{"compound": "trigonal TaVSbTe6", "space_group": "P3, No. 143", "method": "r2SCAN+rVV10", "remark": "the magnetic order is undecided", "total magnetic moment [μB per formula unit]": 0.78}